DFT results

* lutetium(III) telluride (Lu2Te3) (space group Fddd, #70): r2SCAN+rVV10 unit cell volume (Z = 16) 2600 Å³
* W3NbS5Se3 (space group P3m1, #156): r2SCAN+D3(BJ) unit cell volume (Z = 1) 230.3 Å³
* Hf2WGa3 (space group R-3m): HSE06 unit cell volume (hexagonal axes, 18 atoms) 308.8 Å³
* Ga5N4P (space group Imm2): r²SCAN unit cell volume 256.8 Å³, number of atoms in the cell 20
* InAgTe2 (space group P-421m): PET-OMat-S (machine-learned potential) unit cell volume 239.1 Å³, number of formula units Z 2, volume per atom 29.88 Å³
* CrMnO4 (space group Cmcm): r²SCAN (remark: not the ground state) unit cell volume 292.1 Å³, number of atoms in the cell 24
* K3GaV2O8 (space group P-3m1, #164): r2SCAN+rVV10 unit cell volume (14 atoms) 197.1 Å³
* Cd5SSe4 (space group R3m, #160): HISS unit cell volume (hexagonal axes) 833.0 Å³, number of formula units Z 3